{"compound": "F6In2Si", "space_group": "Fmmm, No. 69", "method": "r2SCAN+rVV10", "lattice vibrational entropy at 50 K [J/(mol K)]": 49.5, "lattice vibrational entropy at 100 K [J/(mol K)]": 108.0, "lattice vibrational entropy at 200 K [J/(mol K)]": 195.3, "lattice vibrational entropy at 298 K [J/(mol K)]": 261.9, "lattice vibrational entropy at 600 K [J/(mol K)]": 400.5, "lattice vibrational entropy at 1000 K [J/(mol K)]": 510.3}
{"compound": "NiO10P2V2", "space_group": "P21/c, No. 14", "method": "r2SCAN+U", "lattice vibrational entropy at 50 K [J/(mol K)]": 9, "lattice vibrational entropy at 100 K [J/(mol K)]": 46, "lattice vibrational entropy at 200 K [J/(mol K)]": 141, "lattice vibrational entropy at 298 K [J/(mol K)]": 228, "lattice vibrational entropy at 600 K [J/(mol K)]": 430, "lattice vibrational entropy at 1000 K [J/(mol K)]": 604}
{"compound": "SrAl2O4", "space_group": "P63", "method": "r²SCAN", "lattice vibrational entropy at 50 K [J/(mol K)]": 11.2, "lattice vibrational entropy at 100 K [J/(mol K)]": 35.7, "lattice vibrational entropy at 200 K [J/(mol K)]": 85.4, "lattice vibrational entropy at 298 K [J/(mol K)]": 128.8, "lattice vibrational entropy at 600 K [J/(mol K)]": 227.5, "lattice vibrational entropy at 1000 K [J/(mol K)]": 310.1, "experimental value": "SrAl2O4 (P21): standard entropy 108.8 J/(mol K) (298 K)"}
{"compound": "spinel magnesium cobaltite (MgCo2O4)", "method": "r2SCAN+U", "lattice vibrational entropy at 50 K [J/(mol K)]": 2.1, "lattice vibrational entropy at 100 K [J/(mol K)]": 11.2, "lattice vibrational entropy at 200 K [J/(mol K)]": 46.2, "lattice vibrational entropy at 298 K [J/(mol K)]": 85.4, "lattice vibrational entropy at 600 K [J/(mol K)]": 182.7, "lattice vibrational entropy at 1000 K [J/(mol K)]": 266.0}
{"compound": "MnRh2Se2Te2", "space_group": "C2/m, No. 12", "method": "r²SCAN", "lattice vibrational entropy at 50 K [J/(mol K)]": 28.0, "lattice vibrational entropy at 100 K [J/(mol K)]": 91.0, "lattice vibrational entropy at 200 K [J/(mol K)]": 189.7, "lattice vibrational entropy at 298 K [J/(mol K)]": 254.8, "lattice vibrational entropy at 600 K [J/(mol K)]": 374.5, "lattice vibrational entropy at 1000 K [J/(mol K)]": 462.7}
{"compound": "CrHfO6Ta", "space_group": "P42nm, No. 102", "method": "r2SCAN+U", "lattice vibrational entropy at 50 K [J/(mol K)]": 9.9, "lattice vibrational entropy at 100 K [J/(mol K)]": 37.8, "lattice vibrational entropy at 200 K [J/(mol K)]": 102.6, "lattice vibrational entropy at 298 K [J/(mol K)]": 162.0, "lattice vibrational entropy at 600 K [J/(mol K)]": 295.2, "lattice vibrational entropy at 1000 K [J/(mol K)]": 404.1}
{"compound": "ordered Ba0.5Sr0.5Te", "space_group": "P4/mmm, No. 123", "method": "r2SCAN+rVV10", "lattice vibrational entropy at 50 K [J/(mol K)]": 18.6, "lattice vibrational entropy at 100 K [J/(mol K)]": 44.6, "lattice vibrational entropy at 200 K [J/(mol K)]": 76.6, "lattice vibrational entropy at 298 K [J/(mol K)]": 96.0, "lattice vibrational entropy at 600 K [J/(mol K)]": 130.6, "lattice vibrational entropy at 1000 K [J/(mol K)]": 156.0}
{"compound": "hexalithium uranate (Li6UO6)", "space_group": "R-3m, No. 166", "method": "r²SCAN", "lattice vibrational entropy at 50 K [J/(mol K)]": 9, "lattice vibrational entropy at 100 K [J/(mol K)]": 36, "lattice vibrational entropy at 200 K [J/(mol K)]": 120, "lattice vibrational entropy at 298 K [J/(mol K)]": 202, "lattice vibrational entropy at 600 K [J/(mol K)]": 393, "lattice vibrational entropy at 1000 K [J/(mol K)]": 549}
{"compound": "Sr2MnGaTe5", "space_group": "Cmc21", "method": "r2SCAN+rVV10", "lattice vibrational entropy at 50 K [J/(mol K)]": 78.3, "lattice vibrational entropy at 100 K [J/(mol K)]": 183.6, "lattice vibrational entropy at 200 K [J/(mol K)]": 321.3, "lattice vibrational entropy at 298 K [J/(mol K)]": 406.8, "lattice vibrational entropy at 600 K [J/(mol K)]": 561.6, "lattice vibrational entropy at 1000 K [J/(mol K)]": 675.9}
{"compound": "Ba2HfS2Te2", "space_group": "I4/mmm, No. 139", "method": "r2SCAN+rVV10", "lattice vibrational entropy at 50 K [J/(mol K)]": 50.4, "lattice vibrational entropy at 100 K [J/(mol K)]": 126.7, "lattice vibrational entropy at 200 K [J/(mol K)]": 228.9, "lattice vibrational entropy at 298 K [J/(mol K)]": 294.7, "lattice vibrational entropy at 600 K [J/(mol K)]": 413.7, "lattice vibrational entropy at 1000 K [J/(mol K)]": 502.6}
{"compound": "C10H10MnN8O6", "space_group": "P-1", "method": "r2SCAN+rVV10", "lattice vibrational entropy at 50 K [J/(mol K)]": 42, "lattice vibrational entropy at 100 K [J/(mol K)]": 116, "lattice vibrational entropy at 200 K [J/(mol K)]": 256, "lattice vibrational entropy at 298 K [J/(mol K)]": 382, "lattice vibrational entropy at 600 K [J/(mol K)]": 710, "lattice vibrational entropy at 1000 K [J/(mol K)]": 1040}
{"compound": "Br4CsRbZn", "space_group": "P21/m, No. 11", "method": "r2SCAN+rVV10", "lattice vibrational entropy at 50 K [J/(mol K)]": 93.1, "lattice vibrational entropy at 100 K [J/(mol K)]": 183.4, "lattice vibrational entropy at 200 K [J/(mol K)]": 292.6, "lattice vibrational entropy at 298 K [J/(mol K)]": 359.8, "lattice vibrational entropy at 600 K [J/(mol K)]": 480.9, "lattice vibrational entropy at 1000 K [J/(mol K)]": 569.8}
{"compound": "LaO12Y7", "space_group": "C2/c, No. 15", "method": "r²SCAN", "lattice vibrational entropy at 50 K [J/(mol K)]": 22, "lattice vibrational entropy at 100 K [J/(mol K)]": 92, "lattice vibrational entropy at 200 K [J/(mol K)]": 264, "lattice vibrational entropy at 298 K [J/(mol K)]": 412, "lattice vibrational entropy at 600 K [J/(mol K)]": 724, "lattice vibrational entropy at 1000 K [J/(mol K)]": 970}
{"compound": "Br6Ca2Sn", "space_group": "P-31m, No. 162", "method": "r2SCAN+rVV10", "lattice vibrational entropy at 50 K [J/(mol K)]": 81.0, "lattice vibrational entropy at 100 K [J/(mol K)]": 183.6, "lattice vibrational entropy at 200 K [J/(mol K)]": 320.4, "lattice vibrational entropy at 298 K [J/(mol K)]": 405.9, "lattice vibrational entropy at 600 K [J/(mol K)]": 560.7, "lattice vibrational entropy at 1000 K [J/(mol K)]": 675.0}
{"compound": "BiO3Y3", "space_group": "C2/m, No. 12", "method": "r²SCAN", "lattice vibrational entropy at 50 K [J/(mol K)]": 21.0, "lattice vibrational entropy at 100 K [J/(mol K)]": 64.4, "lattice vibrational entropy at 200 K [J/(mol K)]": 140.7, "lattice vibrational entropy at 298 K [J/(mol K)]": 197.4, "lattice vibrational entropy at 600 K [J/(mol K)]": 310.1, "lattice vibrational entropy at 1000 K [J/(mol K)]": 397.6}
{"compound": "SrRuSbO6", "space_group": "P312", "method": "r²SCAN", "lattice vibrational entropy at 50 K [J/(mol K)]": 13.5, "lattice vibrational entropy at 100 K [J/(mol K)]": 46.8, "lattice vibrational entropy at 200 K [J/(mol K)]": 115.2, "lattice vibrational entropy at 298 K [J/(mol K)]": 175.5, "lattice vibrational entropy at 600 K [J/(mol K)]": 308.7, "lattice vibrational entropy at 1000 K [J/(mol K)]": 417.6}